{"formula": "InLuCl₂Br₄", "sg": "C2", "xc": "r2SCAN+D3(BJ)", "cell volume [Å³]": 495.8, "number of atoms in the cell": 16}
{"formula": "PbCdO₃", "sg": "R3̄", "xc": "HSE06", "unit cell volume (hexagonal axes, Z = 6) [Å³]": 417.4, "volume per atom [Å³]": 13.91}
{"formula": "MgK₂H₃F", "sg": "Immm", "xc": "PET-MAD-S 1.6 (machine-learned potential)", "unit-cell volume [Å³]": 216.1, "number of atoms in the cell": 14}
{"formula": "Ca3Pt", "sg": "Pnma", "xc": "r2SCAN", "unit cell volume (Z = 4) [Å³]": 485.4}